First-principles data

## Cu2GeSTe2 (#44), under uniaxial strain of +3% in the [001] direction, other dimensions fixed
PET-OMat-S (machine-learned potential) results
lowest zone-centre optic mode frequency (negative when imaginary): 54.04 1/cm